* Ag4BrCl2F in Pmn21, #31: r2SCAN+rVV10 average Bader charge of Ag 0.59 e, average Bader charge of Br -0.48 e, average Bader charge of Cl -0.56 e, average Bader charge of F -0.77 e
* Ra6TeS5 in C2/m, #12: r2SCAN+rVV10 average Bader charge of Ra 1.48 e, average Bader charge of Te -1.41 e, average Bader charge of S -1.50 e
* Ag2Sc7Te2 in Imm2, #44: DFT-r2SCAN average Bader charge of Sc 1.30 e, average Bader charge of Ag -2.77 e, average Bader charge of Te -1.77 e
* Zn5Zr6Mg in Immm, #71: DFT-r2SCAN average Bader charge of Mg 1.38 e, average Bader charge of Zr 0.89 e, average Bader charge of Zn -1.35 e
* CaFeCmO4 in Cmc21: r2SCAN+U average Bader charge of Ca 1.58 e, average Bader charge of Fe 1.87 e, average Bader charge of Cm 2.07 e, average Bader charge of O -1.38 e
* Ge3Br5F in Cm: r2SCAN+rVV10 average Bader charge of Ge 1.11 e, average Bader charge of Br -0.51 e, average Bader charge of F -0.76 e
* La2PdZn7 in P-4m2: DFT-r2SCAN average Bader charge of La 1.52 e, average Bader charge of Pd -0.86 e, average Bader charge of Zn -0.31 e
* AlZnBaGe2 in I-4m2, #119: DFT-r2SCAN average Bader charge of Ba 1.28 e, average Bader charge of Zn 0.12 e, average Bader charge of Al 1.56 e, average Bader charge of Ge -1.48 e
* AlTi6Ge in P-6m2, #187: DFT-r2SCAN average Bader charge of Ti 0.54 e, average Bader charge of Al -1.35 e, average Bader charge of Ge -1.87 e
* Ni4Ti3Mg in R-3m, #166: DFT-r2SCAN average Bader charge of Mg 1.56 e, average Bader charge of Ti 1.35 e, average Bader charge of Ni -1.40 e
* V5WMn4 in P4/mmm: DFT-r2SCAN average Bader charge of V 0.62 e, average Bader charge of W -0.87 e, average Bader charge of Mn -0.56 e
* Ga2RuSc in Fm-3m, #225: DFT-r2SCAN average Bader charge of Sc 1.45 e, average Bader charge of Ru -1.07 e, average Bader charge of Ga -0.19 e
* Rh2ZrLa in P4/mmm, #123: DFT-r2SCAN average Bader charge of La 1.22 e, average Bader charge of Zr 1.64 e, average Bader charge of Rh -1.43 e
* BaMgAu5Si2 in P4/mmm: DFT-r2SCAN average Bader charge of Ba 1.44 e, average Bader charge of Mg 1.62 e, average Bader charge of Au -1.01 e, average Bader charge of Si 1.00 e
* Sr3Ru4Ga4 in I-43m: DFT-r2SCAN average Bader charge of Sr 1.34 e, average Bader charge of Ru -0.75 e, average Bader charge of Ga -0.26 e
* Pu2LiBr6 in P-31m, #162: r2SCAN+rVV10 average Bader charge of Li 0.92 e, average Bader charge of Pu 1.72 e, average Bader charge of Br -0.73 e